DFT results

zinc-blende aluminum arsenide [F-43m, no. 216] by HSE06, on the structure from r2SCAN+rVV10, of the electrons alone, at long wavelengths -> HSE06 birefringence 0.000, refractive index from the HSE06 hybrid functional 2.852 [experimental value: refractive index = 3.3 (zincblende, at 500 nm)]
CsSrI3 [Cmcm] by HSE06, on the structure from r2SCAN+rVV10, of the electrons alone, at long wavelengths -> HSE06 birefringence 0.011, refractive index from the HSE06 hybrid functional 1.784